First-principles data

ZnIn2SnP4 (#121) by HSE06+D3 -> unit-cell volume 373.0 Å³, number of atoms in the cell 16, volume per atom 23.31 Å³